DFT results

Q: What does Stillinger-Weber (force field) give for Cd$_{5}$S$_{2}$Se$_{2}$Te (space group R3m)?
A: The conventional cell volume (hexagonal axes) is 829.0 Å³ and the number of formula units Z is 3.

Task: estimate the PET-OMAD-S (machine-learned potential) result for SrPdTe (space group I41md).
Answer: conventional cell volume 317.7 Å³ and number of formula units Z 4

Task: estimate the PBEsol result for Al.
Answer: conventional cell volume 64.75 Å³ and number of atoms in the cell 4

Q: What does SOGGA give for AuRhBa$_{4}$ (space group C2/m)?
A: The conventional cell volume is 507.2 Å³, the number of atoms in the cell is 12 and the volume per atom is 42.27 Å³.

Task: estimate the optB86b-vdW result for ZrS$_{2}$ (space group R$\bar{3}$m).
Answer: conventional cell volume (hexagonal axes) 408.9 Å³, number of formula units Z 6 and volume per atom 22.72 Å³

Task: estimate the PET-OMat-S (machine-learned potential) result for Al$_{4}$Ga$_{2}$As$_{3}$Sb$_{3}$ (space group Pm).
Answer: conventional cell volume 321.9 Å³ and number of formula units Z 1

Task: estimate the r²SCAN result for ZrThO$_{4}$ (space group C2/c).
Answer: conventional cell volume 327.1 Å³, number of formula units Z 4 and volume per atom 13.63 Å³

Q: What does r²SCAN+D3(BJ) give for C16H8S3 (space group P212121)?
A: The conventional cell volume is 1195 Å³ and the number of atoms in the cell is 108.

Q: What does r²SCAN give for Ag$_{3}$Sr$_{2}$BaP$_{3}$ (space group P6$_{3}$/mcm)?
A: The conventional cell volume is 437.8 Å³, the number of formula units Z is 2 and the volume per atom is 24.32 Å³.

Task: estimate the LDA result for Ti4CdSnC2 (space group P-6m2).
Answer: conventional cell volume (8 atoms) 113.5 Å³

Q: What does rigid-ion Morse (force field) give for GeSi2O6 (space group C2)?
A: The conventional cell volume (Z = 2) is 247.3 Å³.

Q: What does PBE give for Cu$_{2}$Ni (space group Fm$\bar{3}$m)?
A: The conventional cell volume is 166.3 Å³, the number of atoms in the cell is 12 and the volume per atom is 13.86 Å³.

Task: estimate the optB88-vdW result for TiWC (space group P3m1).
Answer: conventional cell volume 37.79 Å³ and number of formula units Z 1

Q: What does CHGNet 0.3.0 (machine-learned potential) give for Sc2Mn4SiGeC2 (space group Amm2) (remark: doubtful: it relaxed to a cell whose proportions differ from the given one's by over 8%)?
A: The conventional cell volume is 256.8 Å³ and the number of atoms in the cell is 20.

Q: What does PBEsol give for Fe4Pd5 (space group I4/mmm)?
A: The conventional cell volume (18 atoms) is 240.9 Å³.

Q: What does r²SCAN+rVV10 give for PuHg$_{3}$S$_{2}$Cl$_{6}$ (space group C2/m)?
A: The conventional cell volume (Z = 2) is 649.4 Å³.

Task: estimate the MACE-MPA-0 (machine-learned potential) result for Cr$_{2}$AlCuS$_{6}$ (space group R3).
Answer: conventional cell volume (hexagonal axes) 529.3 Å³ and number of formula units Z 3

Task: estimate the PET-MAD-S 1.6 (machine-learned potential) result for Sn3CGe2 (space group Cm).
Answer: conventional cell volume (Z = 4) 576.2 Å³

Task: estimate the r²SCAN result for CsGdRu4Si4 (space group P4/mmm).
Answer: conventional cell volume 208.4 Å³, number of atoms in the cell 10 and volume per atom 20.84 Å³

Q: What does PBEsol give for KNaLiLaI6 (space group R3)?
A: The conventional cell volume (hexagonal axes) is 1195 Å³ and the number of formula units Z is 3.

Q: What does PBEsol, at 300 K with vibrations, on the crystal relaxed again in that give for tetragonal Pb$_{2}$CsBr$_{5}$?
A: The conventional cell volume is 1124 Å³, the number of atoms in the cell is 32 and the volume per atom is 35.11 Å³.

Task: estimate the r²SCAN result for HgCs$_{2}$GeCl$_{6}$ (space group Amm2).
Answer: conventional cell volume 617.6 Å³ and number of formula units Z 2

Q: What does PET-OMat-S (machine-learned potential) give for NaLiSe (space group F-43m)?
A: The conventional cell volume is 273.4 Å³, the number of atoms in the cell is 12 and the volume per atom is 22.78 Å³.

Task: estimate the r²SCAN result for RhLaP (space group I4$_{1}$md).
Answer: conventional cell volume (12 atoms) 246.5 Å³ and volume per atom 20.54 Å³